Calculated properties

LiYMgWN4 (Pc); DFT-r2SCAN; volume per atom: 13.8 Å³/atom
lanthanum palladium arsenide La2PdAs2 (P6_3/mmc); r²SCAN+rVV10; minimum Pd–As interatomic distance: 2.53 Å; minimum La–As interatomic distance: 3.10 Å
AgSnSe2 (R-3m); DFT-r2SCAN; Ag-site V_zz: 0.43 ×10²¹ V/m²; asymmetry parameter of the electric field gradient at Ag: 0.00; Sn-site V_zz: 0.52 ×10²¹ V/m²; asymmetry parameter of the electric field gradient at Sn: 0.00; Se-site V_zz: 0.27 ×10²¹ V/m²; asymmetry parameter of the electric field gradient at Se: 0.00
indium gallium aluminum arsenide InGa2AlAs4 (C2/m); MACE-MPA-0 (machine-learned potential); lowest q = 0 optical phonon frequency ν_opt (minus sign if imaginary): 57.60 cm-1
WC/InP (001) interface; r²SCAN with HSE06 band edges (remark: this method failed a lab check: a barrier's change between two contacts on one III–V crystal; this method failed a lab check: a barrier's change between two nitrides or other such compounds on Si or Ge); Schottky barrier height for electrons: 0.544 eV; Schottky barrier height for holes: 0.792 eV
C18H12AuS12 (P-1); r²SCAN+rVV10; number of 5d electrons per gold atom in filled states: 9.2; centre of gravity of the occupied Au 5d states with respect to the Fermi energy: -5.67 eV; number of 2p electrons per carbon atom in filled states: 3.0; number of 1s electrons per hydrogen atom in filled states: 0.7; centre of gravity of the occupied H 1s states with respect to the Fermi energy: -6.50 eV; number of 3p electrons per sulfur atom in filled states: 4.0
ordered Hf0.75Ti0.25O2 (I-42m), p-type carriers; r²SCAN + SOC; Seebeck coefficient (1e+18 cm⁻³ doping, 300 K): 661 μV/K; Seebeck coefficient (1e+19 cm⁻³ doping, 300 K): 464 μV/K; Seebeck coefficient (1e+20 cm⁻³ doping, 300 K): 276 μV/K; Seebeck coefficient (1e+21 cm⁻³ doping, 300 K): 142 μV/K
CsK2VCl6 (R3); DFT-HSE06; largest sphere-integrated V moment magnitude: 1.77 μB